Simulation summary

Q: What does r2SCAN with spin–orbit coupling give for Ni5Zn2 (Cccm)?
A: The spin magnetisation is 0.26 T.

Q: What does r2SCAN with spin–orbit coupling give for CrNi2Pd (P4/mmm)?
A: The spin magnetisation is 0.16 T.